First-principles data

Ru3PtAl4 (space group R-3m), +1.5% biaxial strain in the (0001) plane, other dimensions held by DFT (PBEsol) → energy relative to the unstrained cell 9.176 meV/atom, mean in-plane stress, positive in tension 7.305 GPa